DFT results

r²SCAN+rVV10, with polar phonons by Feynman's polaron gives orthorhombic Sc$_{2}$BaTe$_{4}$ (Pnma, No. 62) a phonon-renormalised electron mass (Fröhlich polaron) of 0.614 m_0 and a large-polaron mass m$_{pol}$ (holes) of 0.529 m_0.

r²SCAN, with polar phonons by Feynman's polaron gives rhombohedral Mg$_{3}$TeO$_{6}$ (R3, No. 146) a phonon-renormalised electron mass (Fröhlich polaron) of 0.664 m_0.

r²SCAN+rVV10 predicts that monoclinic AlBe$_{2}$Te$_{2}$Cl$_{3}$ (C2, No. 5) has a phonon-renormalised electron mass (Fröhlich polaron) of 1.053 m_0, a dimensionless Fröhlich parameter α (electrons) of 1.25, a Fröhlich polaron binding energy for electrons of 66.2 meV, a mean longitudinal optical phonon energy ħω_LO of 52 meV and a static dielectric constant used in the polaron calculation of 6.1.

r²SCAN+rVV10, with polar phonons by Feynman's polaron gives CaY2Te4 (Fd-3m) a phonon-renormalised electron mass (Fröhlich polaron) of 0.615 m_0 and a large-polaron mass m$_{pol}$ (holes) of 2.006 m_0.

r²SCAN+rVV10 gives orthorhombic AlBe$_{2}$AsSe$_{2}$ (Pmn2$_{1}$, No. 31) a phonon-renormalised electron mass (Fröhlich polaron) of 0.374 m_0, a large-polaron mass m$_{pol}$ (holes) of 0.468 m_0, a dimensionless Fröhlich parameter α (electrons) of 0.36, a Fröhlich polaron binding energy for electrons of 21.7 meV, a hole Fröhlich coupling constant α of 0.47 and a binding energy of the large hole polaron of 28.4 meV.

r²SCAN+rVV10, with polar phonons by Feynman's polaron predicts that Rb2BeSe2 (Ibam) has a phonon-renormalised electron mass (Fröhlich polaron) of 0.363 m_0 and a large-polaron mass m$_{pol}$ (holes) of 3.230 m_0.

r²SCAN+rVV10, with polar phonons by Feynman's polaron gives gamma-CuI (F$\bar{4}$3m, No. 216) a phonon-renormalised electron mass (Fröhlich polaron) of 0.188 m_0 and a large-polaron mass m$_{pol}$ (holes) of 0.901 m_0.

r²SCAN predicts that rhombohedral MgPbF$_{6}$ (R$\bar{3}$, No. 148) has a phonon-renormalised electron mass (Fröhlich polaron) of 2.376 m_0, a dimensionless Fröhlich parameter α (electrons) of 4.28, a Fröhlich polaron binding energy for electrons of 213.0 meV, a mean longitudinal optical phonon energy ħω_LO of 47 meV, an optical dielectric constant entering the Fröhlich polaron model of 2.30 and a static dielectric constant used in the polaron calculation of 5.9.

r²SCAN+rVV10, with polar phonons by Feynman's polaron gives AlS (R3m) a phonon-renormalised electron mass (Fröhlich polaron) of 0.602 m_0.